Simulation summary

Crystal & Symmetry & Method & Result \\
\hline
SrV3O7 & Pnma & HSE & optical dielectric constant 3.46; refractive index (RI) 1.86; Δn 0.040; reflectance R (hν < Eg) 0.090; electronic polarizability αe 16.2 Å³ per formula unit \\
iron trialuminide (FeAl3) & P4_2/mnm, #136 & r²SCAN & optical dielectric constant 21.2; phonon contribution to the static permittivity 19.1; refractive index (RI) 4.61; Δn 0.163; reflectance R (hν < Eg) 0.414; electronic polarizability αe 12.7 Å³ per formula unit \\